compound & space group & case & method & formation energy [eV] \\
\hline
CuNiSr2 & R3m, #160 & neutral Sr vacancy defect (site 2 of 2), 28-atom simulation cell, with respect to the elemental phases & DFT-PBEsol & 2.20 \\